{"formula": "Sc2Se", "sg": "C2/m", "xc": "r²SCAN", "Sc 3d orbital occupancy per atom": 2.0, "centroid of the occupied Sc 3d PDOS (E_F = 0) [eV]": -1.36, "Se 4p orbital occupancy per atom": 4.7, "centroid of the occupied Se 4p PDOS (E_F = 0) [eV]": -4.78}